According to PBE, PbTiTa2Se8 (space group Cm) has a cell volume of 674.2 Å³ and a number of formula units Z of 2.
At the PBEsol level, In4AlSb4As (space group R3m) shows a cell volume (hexagonal axes) of 967.3 Å³, a number of formula units Z of 3 and a volume per atom of 32.24 Å³.
According to r²SCAN, KAlO2 (space group Fd-3m) has a cell volume (Z = 8) of 508.1 Å³.
According to PBE, SrGa4 (space group I4/mmm) has a cell volume (10 atoms) of 218.1 Å³.
At the r²SCAN level, TiGeSb (space group Pnma) shows a cell volume of 227.8 Å³ and a number of atoms in the cell of 12.
According to optB88-vdW, BaAgGe3 (space group I4mm) has a cell volume of 235.5 Å³ and a number of atoms in the cell of 10.
At the r²SCAN level, PbSn7 (space group P-43m) shows a cell volume (8 atoms) of 289.4 Å³.
According to LDA, B2 TiRu (space group Pm-3m) has a cell volume (2 atoms) of 27.59 Å³.